Computed values

Q: What does r2SCAN meta-GGA give for ZrCdRbF₇ in Cmcm, #63 (remark: has imaginary modes)?
A: The most imaginary phonon frequency is -45 cm-1, the highest phonon frequency is 601 cm-1 and the highest longitudinal phonon frequency at gamma is 601 cm-1.

Q: What does r2SCAN meta-GGA give for CaMgSi2P4 in I-4 (remark: has imaginary modes)?
A: The most imaginary phonon frequency is -51 cm-1, the highest phonon frequency is 541 cm-1 and the highest longitudinal phonon frequency at gamma is 541 cm-1.